First-principles data

## PTa2 in #62
GGA-PBEsol results
volume of the unit cell: 186.1 Å³
number of formula units Z: 4

## Ga2NP in #31
MACE-MPA-0 (machine-learned potential) results
volume of the unit cell (8 atoms): 128.3 Å³
volume per atom: 16.04 Å³

## LiNbO3-type O3PbZn
r2SCANh results
volume of the unit cell (hexagonal axes, 30 atoms): 361.8 Å³

## AgBa2Sn4Zn3 in #115
r²SCAN results
volume of the unit cell: 258.7 Å³
number of atoms in the cell: 10

## MgGeN2 in R-3m
GGA-PBE results
volume of the unit cell (hexagonal axes): 171.0 Å³
number of formula units Z: 3

## O6ScY3 in #146
GGA-PBE results
volume of the unit cell (hexagonal axes): 418.8 Å³
number of atoms in the cell: 30

## HfSSe in #11
PBE+D3(BJ) results
volume of the unit cell: 138.2 Å³
number of formula units Z: 2

## Ga2TeU2 in #166
GGA-PBE results
volume of the unit cell (hexagonal axes): 369.0 Å³
number of formula units Z: 3